CsNiO₂ (space group Cmce, orthorhombic), temperature: 300 by Boltzmann equation in PET-OMat, on a structure that the potential relaxed and DFT didn't => mean width of the phonons, as a share of their frequency, at 300 K by the Boltzmann equation in a learned potential 14.27 %